| compound | symmetry | method | result |
|---|---|---|---|
| Ti2N2FBr | Pmm2 | SevenNet-0+D3(BJ) (machine-learned potential) | volume of the unit cell (6 atoms) 87.83 Å³ |
| MnRhNiSn | F-43m | RPBE | conventional cell volume 247.5 Å³; number of atoms in the cell 16 |
| LaEu3Fe4C4 | I4mm | HISS | unit cell volume 412.2 Å³; number of formula units Z 2 |
| paraguanajuatite (Bi2Se3) | - | HSE06+D3 | cell volume (hexagonal axes, Z = 3) 408.8 Å³; volume per atom 27.25 Å³ |
| Hf2Cu | C2/m | r2SCAN | unit cell volume 225.0 Å³; number of atoms in the cell 12 |
| Sr2ZnIrO6 | P-1 | r2SCAN | volume of the conventional unit cell (10 atoms) 123.5 Å³ |
| half-Heusler MnPtSn | F-43m | SevenNet-0 (machine-learned potential) | unit-cell volume (Z = 4) 240.9 Å³ |
| Pt2WO4 | C2/c | r2SCAN | unit cell volume (Z = 4) 349.2 Å³ |